Computed values

NdNbO4 (space group C2/c) by r²SCAN → unit cell volume (24 atoms) 321.8 Å³
tetragonal AuCuPd4Ni2 (space group P4/mmm) by r²SCAN → unit cell volume 111.2 Å³, number of atoms in the cell 8, volume per atom 13.90 Å³
monoclinic Sn4Cu3Au (space group C2/m) by CHGNet 0.3.0 (machine-learned potential) → unit cell volume (Z = 2) 326.8 Å³
rhombohedral ZnAuNiY (space group R3m) by SevenNet-l3i5 (machine-learned potential) → unit cell volume (hexagonal axes, 12 atoms) 223.5 Å³
monoclinic Sc4As2SbSe (space group P2/m) by PET-MAD-S 1.6 (machine-learned potential) → unit cell volume (Z = 1) 174.1 Å³
Xe (space group P63/mmc) by rVV10 (remark: doubtful: two programs disagree under rVV10) → unit cell volume (2 atoms) 109.1 Å³
orthorhombic CdTbCsSe3 (space group Cmcm) by optB86b-vdW → unit cell volume (24 atoms) 745.0 Å³
rhombohedral In2Si5 (space group R-3m) by GGA-PBEsol → unit cell volume (hexagonal axes) 399.2 Å³, number of formula units Z 3
monoclinic ScSb3SeTe5 (space group Pm) by PET-OMat-S+D3(BJ) (machine-learned potential) → unit cell volume 302.7 Å³, number of atoms in the cell 10
chalcopyrite cadmium germanium arsenide by GGA-PBEsol → unit cell volume (Z = 4) 400.0 Å³
hexagonal Ca3SbBO3 (space group P6_3/mmc) by r2SCAN+rVV10 → unit cell volume 288.3 Å³, number of formula units Z 2
SrGe2 (space group P-3m1) by r²SCAN → unit cell volume 76.08 Å³, number of formula units Z 1, volume per atom 25.36 Å³
In2PAs (space group P3m1) by MACE-MPA-0 (machine-learned potential) → unit cell volume 112.3 Å³, number of atoms in the cell 4
Ga2SbTe4 (space group I4/m) by LDA → unit cell volume 402.1 Å³, number of atoms in the cell 14
monoclinic GaAl2InO6 (space group Cm) by LDA → unit cell volume 210.4 Å³, number of formula units Z 2, volume per atom 10.52 Å³
triclinic Nb2FeO7 (space group P-1) by r2SCAN+U+rVV10 → unit cell volume 245.2 Å³, number of formula units Z 2
monoclinic Co5Te8 (space group C2/m) by PET-OMat-S (machine-learned potential) → unit cell volume (26 atoms) 550.4 Å³, volume per atom 21.17 Å³
Ta3NbW2C6 (space group P-62m) by GGA-PBEsol → unit cell volume (12 atoms) 131.3 Å³, volume per atom 10.94 Å³
hexagonal B4N3P (space group P-6m2) by LDA → unit cell volume 83.18 Å³, number of atoms in the cell 8, volume per atom 10.40 Å³
monoclinic ordered Ta0.5Nb1.5O5 (space group Cm) by SevenNet-l3i5 (machine-learned potential) → unit cell volume (28 atoms) 402.3 Å³
rhombohedral InZnSbTe (space group R3m) by optPBE-vdW → unit cell volume (hexagonal axes, 12 atoms) 404.4 Å³, volume per atom 33.70 Å³
CaTe3 (space group Im-3m) by GGA-PBEsol → unit cell volume 254.2 Å³, number of atoms in the cell 8, volume per atom 31.78 Å³
NaTl-type CdLi (space group Fd-3m) by r²SCAN → unit cell volume 297.0 Å³, number of atoms in the cell 16, volume per atom 18.56 Å³
PbB2SiO6 (space group R-3) by MACE-MPA-0 (machine-learned potential) → unit cell volume (hexagonal axes) 318.4 Å³, number of atoms in the cell 30
monoclinic Mo3WTa2P2 (space group C2) by GGA-PBEsol → unit cell volume 473.9 Å³, number of formula units Z 4, volume per atom 14.81 Å³
tetragonal InCu8 (space group I4/mmm) by PET-OMat-S (machine-learned potential) → unit cell volume (18 atoms) 232.2 Å³
orthorhombic Pb4V2O21Se6 (space group Fdd2) by B3LYP → unit cell volume 4493 Å³, number of formula units Z 8, volume per atom 17.02 Å³
monoclinic niobium tetrachloride (space group C2/m) by PBE+D3(BJ) → unit cell volume 481.2 Å³, number of atoms in the cell 20
CuAu-I ordered In0.5Ga0.5As by PET-MAD-S 1.6 (machine-learned potential) → unit cell volume 102.3 Å³, number of atoms in the cell 4
orthorhombic Ru4Y2Ge2AsP (space group Amm2) by PET-OMAD-S (machine-learned potential) → unit cell volume 334.5 Å³, number of formula units Z 2, volume per atom 16.73 Å³
rhombohedral AlScCO (space group R-3m) by GGA-PBEsol → unit cell volume (hexagonal axes) 276.6 Å³, number of formula units Z 6
tetragonal BiAgF4 (space group P4/mmm) by PBEsol+D4 → unit cell volume (6 atoms) 88.95 Å³